We ran GGA-PBEsol on Ir₂Sn₂SeS (Pc, monoclinic) and found that its conduction-band effective mass is 2.07 mₑ.
We ran r2SCAN+rVV10 on CsAcGeS₄ (P2₁/m, monoclinic) and found that its conduction-band effective mass is 0.79 mₑ.
We ran r²SCAN on SrCaHf₂O₆ (Imm2, orthorhombic) and found that its conduction-band effective mass is 0.69 mₑ.
When C2H7N3S2 (P-1) (at 1 GPa) is calculated with rVV10, the conduction-band effective mass is 1.63 mₑ.
We ran r2SCAN+rVV10 on K₂Cu₂SeS (Amm2, orthorhombic) and found that its conduction-band effective mass is 0.38 mₑ.
When Rb₃AuSe₂ (R3̄c, rhombohedral) is calculated with r2SCAN+rVV10, the conduction-band effective mass is 0.42 mₑ.
When C₁₀H₆O₆ (C2/c, monoclinic) (pressure: 1.5 GPa) is calculated with rVV10, the conduction-band effective mass is 2.77 mₑ.
When PmLuSe₃ (Cmcm, orthorhombic) is calculated with r2SCAN+rVV10, the conduction-band effective mass is 0.55 mₑ.
We ran v2-sregTM on ZrTeSe₄ (C2/m, monoclinic) (-1.5% isotropic strain within the (100) plane) (remark: doubtful) and found that its conduction-band effective mass is 0.54 mₑ.
We ran r2SCAN+U on KLuFeO3 (Cmcm) and found that its conduction-band effective mass is 0.64 mₑ.
When C20H20S2 (P-1) is calculated with rMGGAC (remark: doubtful), the conduction-band effective mass is 2.51 mₑ.
We ran r²SCAN on FrRhF₄ (C2/c, monoclinic) and found that its conduction-band effective mass is 3.00 mₑ.
We ran r2SCAN+rVV10 on RbKS (Pnma, orthorhombic) and found that its conduction-band effective mass is 0.33 mₑ.
When MnSnF₆ (Fm3̄m, cubic) is calculated with r2SCAN+U, the conduction-band effective mass is 0.59 mₑ.
We ran r2SCAN+rVV10 on CeSe2S (P21/m) and found that its conduction-band effective mass is 16.00 mₑ.
When NaPbVO₄ (P2₁/m, monoclinic) is calculated with r2SCAN+rVV10, the conduction-band effective mass is 2.30 mₑ.